DFT results

compound, space group, theory, remark, result
ordered Cd₀.₅Zn₀.₅Te, No. 122, r2SCAN+rVV10, -, conventional cell volume 498.6 Å³; number of atoms in the cell 16
Pd₉Zn₃B, No. 164, r2SCAN, -, unit cell volume (13 atoms) 184.9 Å³
rock-salt PbSe, -, PBEsol, -, unit cell volume 226.3 Å³; number of formula units Z 4
Y₃Co₉Ni₄B₂, No. 191, PBE, -, unit-cell volume (Z = 1) 229.5 Å³
HfZrSn₂Se₈, No. 2, r2SCAN+D3(BJ), -, unit cell volume 313.0 Å³; number of formula units Z 1
Mn₅CoSn₆, No. 71, HSE12s, doubtful, unit cell volume (24 atoms) 552.0 Å³; volume per atom 23.00 Å³
ordered Cd₀.₅Zn₀.₅S, No. 160, PBEsol, -, "cell volume V (hexagonal axes, 12 atoms) 262.6 Å³"
In₂O, No. 224, r2SCAN+D4, -, unit cell volume 126.1 Å³; number of formula units Z 2
Al₂PAs, No. 160, PBEsol, -, volume of the conventional unit cell (hexagonal axes) 259.9 Å³; number of formula units Z 3; volume per atom 21.66 Å³
Ca₂HBr₂F, No. 115, r2SCAN+rVV10, -, volume of the conventional unit cell (6 atoms) 117.4 Å³; volume per atom 19.57 Å³
Rb₂PtC₂, No. 164, r2SCAN, -, unit cell volume 131.3 Å³; number of atoms in the cell 5; volume per atom 26.27 Å³
YNbS4, I41/a, r2SCAN, -, volume of the unit cell 549.9 Å³; number of formula units Z 4
PtCo₂Ge₂, No. 127, MACE-MPA-0 (machine-learned potential), -, unit cell volume (Z = 2) 130.3 Å³
PbSnO₃, No. 12, PBE, -, cell volume V (20 atoms) 301.5 Å³
SnSi3, Imm2, PET-OMat-S (machine-learned potential), -, unit cell volume (16 atoms) 380.6 Å³
BaLaAgS₃, No. 62, r2SCAN+rVV10, -, volume of the unit cell 598.3 Å³; number of formula units Z 4